Simulation summary

Rb3Mo2Br9 (P63/mmc, no. 194) | r²SCAN+U+rVV10 | percent change in lattice parameter a per 1% change in volume 0.29 | percent change in lattice parameter c per 1% change in volume 0.41
RbCd(NO2)3 (R3, no. 146) | r²SCAN | average QTAIM atomic volume of Rb 25.8 Å^3 | average QTAIM atomic volume of Cd 14.4 Å^3 | average QTAIM atomic volume of N 9.0 Å^3 | average QTAIM atomic volume of O 14.5 Å^3
LaNiCu2 (Cmcm) | r²SCAN | zz component of the La electric-field-gradient tensor in its principal axis system 6.96 ×10²¹ V/m² | ηQ(La) 0.03 | La NQCC (absolute value) 34.7 MHz | highest NQR transition frequency for La 7.43 MHz | zz component of the Ni electric-field-gradient tensor in its principal axis system 8.22 ×10²¹ V/m² | ηQ(Ni) 0.07
LaMn2SiN (Cmcm), (100) surface, 3.8 Å film | HSE (remark: not the ground state; doubtful) | WF 2.76 eV